DFT results

Calculations on LN-type zinc metatitanate (+1.5% biaxial strain parallel to (0001)) with r2SCAN meta-GGA yield a total (electronic + ionic) dielectric constant of 38.4. In experiments on unstrained ZnTiO3 (ilmenite, R-3), the static permittivity is 19 (ceramic, microwave, 10 GHz). Calculations on Ba₂Zn₂ClF₇ (P2₁/m) with r2SCAN meta-GGA yield a total (electronic + ionic) dielectric constant of 12.9.